DFT results

SevenNet-0 (machine-learned potential) predicts that MgYbGa4 intermetallic in P-6m2 has a volume of the conventional unit cell (Z = 1) of 118.6 Å³ and a volume per atom of 19.76 Å³.
PET-OMAD-S (machine-learned potential) predicts that Li3Zn intermetallic in Fm-3m has a volume of the conventional unit cell of 253.6 Å³, a number of atoms in the cell of 16 and a volume per atom of 15.85 Å³.
DFT-PBE predicts that barium chromium fluoride (BaCr2F7) in Imma has a volume of the conventional unit cell (40 atoms) of 668.8 Å³.
DFT (LDA) gives AlGe2TaO6 in Fm-3m a volume of the conventional unit cell (Z = 4) of 439.2 Å³.
vdW-DF-cx predicts that hcp magnesium in P63/mmc has a volume of the conventional unit cell of 45.76 Å³ and a number of atoms in the cell of 2.
DFT-PBE gives ZrRuV in P-62m a volume of the conventional unit cell (9 atoms) of 152.1 Å³ and a volume per atom of 16.90 Å³.
DFT-r2SCAN gives LaMn2SiN in Cmcm a volume of the conventional unit cell (20 atoms) of 321.0 Å³.
PET-OMat (a learned potential that was trained on PBE), at its own relaxed structure and not DFT's predicts that tetragonal Mn2Sb in P4/nmm has a volume of the conventional unit cell (6 atoms) of 101.0 Å³ and a volume per atom of 16.84 Å³.
vdW-DF3-opt1 predicts that hafnium oxide in Pbca has a volume of the conventional unit cell (Z = 8) of 312.0 Å³.
DFT-PBEsol gives VPdGeSi in Pmn21 a volume of the conventional unit cell (8 atoms) of 115.4 Å³ and a volume per atom of 14.42 Å³.
PET-OMAD-S (machine-learned potential) gives MgZrZn2 intermetallic in Amm2 a volume of the conventional unit cell of 140.9 Å³ and a number of formula units Z of 2.
DFT-PBEsol predicts that LaC2 in Fm-3m has a volume of the conventional unit cell (12 atoms) of 204.7 Å³.
DFT-r2SCAN gives SrMg4Ag intermetallic in Pmma a volume of the conventional unit cell of 312.5 Å³, a number of formula units Z of 2 and a volume per atom of 26.04 Å³.
DFT-PBEsol gives HfRhPdSn in F-43m a volume of the conventional unit cell (Z = 4) of 271.3 Å³ and a volume per atom of 16.96 Å³.
HSE06+D3 gives Zn2P2Se6 in P-31c a volume of the conventional unit cell of 431.4 Å³ and a number of atoms in the cell of 20.
DFT-HSE06 predicts that In2Ga5Sb3Te6 in F222 has a volume of the conventional unit cell (64 atoms) of 2096 Å³.
MACE-MPA-0+D3(BJ) (machine-learned potential) gives Ga2TeSe in P3m1 a volume of the conventional unit cell (8 atoms) of 214.9 Å³.
SCAN+rVV10 gives lead bismuth sulfide (Pb3Bi2S6) in R-3m a volume of the conventional unit cell (hexagonal axes) of 859.0 Å³, a number of atoms in the cell of 33 and a volume per atom of 26.03 Å³.
r2SCAN+SOC gives gold cadmium aluminum sulfide (AuCdAlS3) in Cm a volume of the conventional unit cell of 269.0 Å³, a number of formula units Z of 2 and a volume per atom of 22.41 Å³.
DFT-r2SCAN predicts that actinium rhenium hydride (AcReH9) in P63/mmc has a volume of the conventional unit cell (22 atoms) of 199.8 Å³ and a volume per atom of 9.080 Å³.
WC predicts that ScMo5 intermetallic in C2/m has a volume of the conventional unit cell (12 atoms) of 192.3 Å³.
DFT-HSE06 predicts that Sc4PdAg3 intermetallic in P4/mmm has a volume of the conventional unit cell of 157.4 Å³ and a number of atoms in the cell of 8.
DFT-r2SCAN gives La2RuCu3Ge4 in P-4m2 a volume of the conventional unit cell (Z = 1) of 182.0 Å³ and a volume per atom of 18.20 Å³.
SevenNet-l3i5 (machine-learned potential) predicts that Lu6TeO12 in R-3 has a volume of the conventional unit cell (hexagonal axes, 57 atoms) of 737.2 Å³.
r2SCAN+rVV10 gives CsPtHCl6 in P1 a volume of the conventional unit cell (9 atoms) of 243.9 Å³ and a volume per atom of 27.10 Å³.
DFT-r2SCAN gives Zn2Al5 intermetallic in C2/c a volume of the conventional unit cell (28 atoms) of 446.6 Å³ and a volume per atom of 15.95 Å³.
r2SCAN+rVV10 predicts that bismuth tin selenide (Bi2Sn3Se6) in C2/m has a volume of the conventional unit cell of 626.8 Å³ and a number of atoms in the cell of 22.
PET-MAD-S 1.6 (machine-learned potential) gives Ba2HFI2 in P-4m2 a volume of the conventional unit cell (Z = 1) of 174.2 Å³.
r2SCAN+rVV10 gives Cs4Sb2O5 in Cm a volume of the conventional unit cell (Z = 2) of 579.9 Å³ and a volume per atom of 26.36 Å³.
MS0 gives BaTiAs2O8 in P-3 a volume of the conventional unit cell (12 atoms) of 176.7 Å³.
AM05 predicts that In3B3As4Sb2 in P3m1 has a volume of the conventional unit cell (12 atoms) of 264.9 Å³ and a volume per atom of 22.07 Å³.
r2SCAN+rVV10 gives cubic MoF6 in Im-3m a volume of the conventional unit cell of 253.0 Å³ and a number of formula units Z of 2.